DFT results

r2SCAN meta-GGA predicts that Sn4ZnCu3Ca2 (No. 115) has a mean Bader basin volume (Ca) of 15.1 Å³, a mean Bader basin volume (Cu) of 18.6 Å³, a mean Bader basin volume (Zn) of 17.9 Å³ and a mean Bader basin volume (Sn) of 27.5 Å³.
r²SCAN+rVV10 predicts that PuLa3Cs3Te8 (No. 166) has a mean Bader basin volume (Cs) of 40.9 Å³, a mean Bader basin volume (La) of 23.9 Å³, a mean Bader basin volume (Pu) of 22.5 Å³ and a mean Bader basin volume (Te) of 52.1 Å³.
r2SCAN meta-GGA predicts that La3Pt3Ga (C2/m) has a mean Bader basin volume (La) of 22.2 Å³, a mean Bader basin volume (Pt) of 28.4 Å³ and a mean Bader basin volume (Ga) of 16.7 Å³.
r2SCAN meta-GGA gives BaTe3O8 (No. 15) a mean Bader basin volume (Ba) of 24.3 Å³, a mean Bader basin volume (Te) of 15.6 Å³ and a mean Bader basin volume (O) of 15.0 Å³.
r2SCAN meta-GGA gives Ir2NaRb3O8 (No. 12) a mean Bader basin volume (Rb) of 25.3 Å³, a mean Bader basin volume (Na) of 8.6 Å³, a mean Bader basin volume (Ir) of 15.8 Å³ and a mean Bader basin volume (O) of 17.3 Å³.
r²SCAN+U gives MoMgF5 (No. 15) a mean Bader basin volume (Mg) of 4.8 Å³, a mean Bader basin volume (Mo) of 13.3 Å³ and a mean Bader basin volume (F) of 15.2 Å³.
r2SCAN meta-GGA predicts that In5Au2Sc4 (No. 10) has a mean Bader basin volume (Sc) of 12.2 Å³, a mean Bader basin volume (Au) of 25.9 Å³ and a mean Bader basin volume (In) of 28.1 Å³.
r²SCAN+rVV10 predicts that XeF4 (No. 14) has a mean Bader basin volume (Xe) of 18.8 Å³ and a mean Bader basin volume (F) of 14.9 Å³.
r²SCAN+rVV10 gives ZrNiTe2 (No. 64) a mean Bader basin volume (Ni) of 13.6 Å³, a mean Bader basin volume (Zr) of 14.5 Å³ and a mean Bader basin volume (Te) of 35.4 Å³.
r²SCAN+U gives VScLiCl6 (No. 163) a mean Bader basin volume (Li) of 4.0 Å³, a mean Bader basin volume (Sc) of 9.6 Å³, a mean Bader basin volume (V) of 11.3 Å³ and a mean Bader basin volume (Cl) of 29.1 Å³.
r²SCAN+rVV10 predicts that Sr8P5Te (No. 82) has a mean Bader basin volume (Sr) of 20.1 Å³, a mean Bader basin volume (P) of 40.1 Å³ and a mean Bader basin volume (Te) of 45.6 Å³.
r²SCAN+U gives Sr2Pb2DyCu3O8 (P4/mmm) a mean Bader basin volume (Sr) of 16.4 Å³, a mean Bader basin volume (Pb) of 22.2 Å³, a mean Bader basin volume (Dy) of 12.6 Å³, a mean Bader basin volume (Cu) of 11.4 Å³ and a mean Bader basin volume (O) of 13.1 Å³.